When gallium(II) sulfide (GaS) (No. 166) is calculated with CHGNet 0.3.0+D3(BJ) (machine-learned potential), the cell volume V (hexagonal axes, Z = 6) is 248.8 Å³.
When In6PAs2Sb3 (Cm) is calculated with PET-OMat-S (machine-learned potential), the cell volume V (24 atoms) is 779.1 Å³.
We ran MACE-MPA-0 (machine-learned potential) on LaZn2 (No. 191) and found that its volume of the unit cell is 69.50 Å³ and its number of atoms in the cell is 3.
We ran CHGNet 0.3.0 (machine-learned potential) on titanium dioxide (TiO2) (No. 227) and found that its cell volume V (24 atoms) is 593.8 Å³.
We ran HSE06 on chalcopyrite ZnSiP2 (I-42d) and found that its unit cell volume (16 atoms) is 305.4 Å³.
When LiGeBiSe3 (No. 8) is calculated with r2SCAN, the cell volume V is 1177 Å³, the number of atoms in the cell is 48 and the volume per atom is 24.52 Å³.
We ran PBEsol on Bi3TiAl2O9 (No. 123) and found that its cell volume is 167.4 Å³ and its number of atoms in the cell is 15.
We ran PET-OMAD-S+D3(BJ) (machine-learned potential) on ordered Sn0.2Si0.8C (No. 156) and found that its unit cell volume (10 atoms) is 112.0 Å³ and its volume per atom is 11.20 Å³.
When TaNb2VC2 (No. 156) is calculated with r2SCAN, the cell volume is 79.57 Å³ and the number of formula units Z is 1.
We ran r2SCAN+rVV10 on Sn2O3 (R-3) and found that its unit cell volume (hexagonal axes, 30 atoms) is 503.8 Å³.
We ran r2SCAN on LiCuSbO4 (No. 74) and found that its unit-cell volume (28 atoms) is 318.9 Å³.
When IrCu (No. 59) is calculated with PET-OMAD-S (machine-learned potential), the unit cell volume is 51.87 Å³ and the number of formula units Z is 2.
When beta-SrHN is calculated with PBEsol, the volume of the conventional unit cell (Z = 4) is 162.2 Å³.
When Sn3SiS8 (No. 81) is calculated with PET-OMAD-S (machine-learned potential), the unit-cell volume is 312.2 Å³ and the number of formula units Z is 1.
When Rb3WS4 (No. 217) is calculated with LDA, the unit-cell volume (16 atoms) is 462.1 Å³.
We ran PBEsol on ZrGe4SiN8 (No. 160) and found that its unit-cell volume (hexagonal axes, 42 atoms) is 435.9 Å³ and its volume per atom is 10.38 Å³.